K$_2$CaGe$_2$S$_4$ (C2/m, monoclinic) by SevenNet-0+D3(BJ) (machine-learned potential) → cell volume V 434.3 Å³, number of formula units Z 2
intermetallic Al$_2$NiCu (Fm$\bar{3}$m, cubic) by MACE-MPA-0 (machine-learned potential) → conventional cell volume 199.2 Å³, number of atoms in the cell 16, volume per atom 12.45 Å³
aluminum indium phosphide (Al$_3$InP$_4$) (P$\bar{4}$3m, cubic) by DFT (PBEsol) → cell volume 172.5 Å³, number of formula units Z 1, volume per atom 21.57 Å³
SnTeS$_4$ (P2/m, monoclinic) by r²SCAN+D3(BJ)-ATM → conventional cell volume 144.7 Å³, number of formula units Z 1, volume per atom 24.12 Å³
lanthanum palladium gold germanide (LaPdAuGe$_2$) (P4/nmm, tetragonal) by r2SCAN meta-GGA → volume of the unit cell (Z = 2) 201.6 Å³
intermetallic Hf$_5$Mn$_4$Ru (P4/mmm, tetragonal) by HISS (remark: doubtful: it relaxed to a cell whose proportions differ from the given one's by over 8%) → unit-cell volume (10 atoms) 180.1 Å³
tin silicide (SnSi$_2$) (P6/mmm, hexagonal) by DFT (PBEsol) → cell volume (3 atoms) 58.59 Å³
barium yttrium nickel oxide (BaYNiO$_4$) (P2$_1$/m, monoclinic) by r²SCAN+U → unit cell volume (Z = 4) 390.3 Å³
iron oxide (Fe$_2$O$_3$) (Cmc2$_1$, orthorhombic) by HSE06 hybrid DFT → cell volume (Z = 4) 317.8 Å³
Cu$_2$HgSiSe$_2$S$_2$ (C2, monoclinic) by r2SCAN meta-GGA → unit-cell volume (16 atoms) 332.6 Å³
intermetallic Ti$_2$Ag (I4/mmm, tetragonal) by r2SCAN meta-GGA → cell volume V 102.5 Å³, number of atoms in the cell 6
lutetium sulfide (Lu$_4$S) (R$\bar{3}$m, rhombohedral) by r2SCAN meta-GGA → conventional cell volume (hexagonal axes, 15 atoms) 392.9 Å³
Ta$_2$Nb$_4$CN$_2$ (C2, monoclinic) by PET-OMat-S (machine-learned potential) → cell volume (18 atoms) 248.6 Å³
BaZn2Al5 (Immm) by DFT (PBEsol) → volume of the conventional unit cell (16 atoms) 313.1 Å³, volume per atom 19.57 Å³
intermetallic TaRu (P4/nmm, tetragonal) by DFT (PBEsol) → volume of the conventional unit cell (4 atoms) 62.81 Å³, volume per atom 15.70 Å³
intermetallic Ti$_4$CoNi$_3$ (Cm, monoclinic) by DFT (PBEsol) → unit cell volume (16 atoms) 209.8 Å³
RbBrF$_6$ (R$\bar{3}$m, rhombohedral) by PET-MAD-S 1.6 (machine-learned potential) → cell volume (hexagonal axes) 392.5 Å³, number of atoms in the cell 24, volume per atom 16.35 Å³
potassium tin arsenide (KSnAs) (P6$_3$mc, hexagonal) by r²SCAN+rVV10 → unit cell volume 186.0 Å³, number of atoms in the cell 6
intermetallic PtCu$_2$ (P$\bar{3}$m1, trigonal) by DFT (PBEsol) → conventional cell volume 38.42 Å³, number of atoms in the cell 3
Sc$_3$SI$_4$Br$_3$ (P3m1, trigonal) by r²SCAN+rVV10 → volume of the unit cell (11 atoms) 357.7 Å³
lead cadmium hydride (PbCdH₄) (P4/mmm) by optB88-vdW → unit cell volume (Z = 1) 76.31 Å³
intermetallic La$_2$Rh$_3$Hg (R$\bar{3}$m, rhombohedral) by DFT (PBEsol) → cell volume V (hexagonal axes, 18 atoms) 350.8 Å³
tin gold iodide (Sn$_2$AuI$_7$) (P$\bar{1}$, triclinic) by r2SCAN meta-GGA → conventional cell volume 403.0 Å³, number of atoms in the cell 10, volume per atom 40.30 Å³
Mg2AuInS4 (I-42m) by PET-MAD-S 1.6 (machine-learned potential) → unit-cell volume 374.8 Å³, number of formula units Z 2, volume per atom 23.43 Å³